Mg3ZnS2Se2 in P3m1 was studied in PBEsol, where its unit cell volume (8 atoms) equals 187.0 Å³ and its volume per atom equals 23.38 Å³.
Within r2SCAN, MgBeB2O5 in P21/c is found to have a unit cell volume (36 atoms) of 331.9 Å³.